{"compound": "ordered Mg₀.₇₅Zn₀.₂₅Se", "space_group": "No. 215", "system": "at 10 GPa", "method": "GGA-PBEsol", "volume [Å³ per atom]": 22}
{"compound": "In₃AlP₂As₂", "space_group": "No. 35", "method": "GGA-PBEsol", "me* [m₀]": 0.06}
{"compound": "La3RuAg", "space_group": "Pnma", "method": "r2SCAN meta-GGA", "resistivity–mean free path product along the worst axis [×10⁻¹⁶ Ω m²]": 38.4}
{"compound": "Fe₂PuCl₈", "space_group": "No. 12", "method": "r2SCAN+U+rVV10", "Vzz at the Fe nucleus [×10²¹ V/m²]": 10.7, "EFG asymmetry parameter η at the Fe site": 0.49}
{"compound": "Ca₆Al₃Si₈N₁₈", "space_group": "No. 1", "method": "r2SCAN meta-GGA", "B0 [GPa]": 164}
{"compound": "rosiaite-type calcium metaantimonate", "system": "Fe on the Sb site", "method": "r2SCAN with HSE06 band edges", "remark": "further charges may be stable", "(+1/0) CTL above the VBM [eV]": 0.79, "(+1/0) CTL below the CBM [eV]": 3.99, "(0/−1) CTL above the VBM [eV]": 2.97, "(0/−1) CTL below the CBM [eV]": 1.81, "(−1/−2) CTL above the VBM [eV]": 3.65, "(−1/−2) CTL below the CBM [eV]": 1.13}
{"compound": "ordered Ga₀.₈₇₅Al₀.₁₂₅Sb", "space_group": "No. 216", "system": "Si on the Ga site, site 4a at 0 0 0", "method": "DD-RSH-CAM", "(+1/0) CTL above the VBM [eV]": 1.03, "(+1/0) CTL below the CBM [eV]": 0.00}
{"compound": "KNaTiO3", "space_group": "C2/c", "system": "holes", "method": "HSE06 with spin–orbit coupling", "S at carrier concentration 1e+18 cm⁻³ and T = 300 K [μV/K]": 659, "S at carrier concentration 1e+19 cm⁻³ and T = 300 K [μV/K]": 460, "S at carrier concentration 1e+20 cm⁻³ and T = 300 K [μV/K]": 264, "S at carrier concentration 1e+21 cm⁻³ and T = 300 K [μV/K]": 97}